formula & space group & theory & cell volume V [Å³] & number of formula units Z & volume per atom [Å³] \\
\hline
AgCuIn$_2$Bi$_4$ & P3m1 & r²SCAN & 219.9 & 1 & 27.48 \\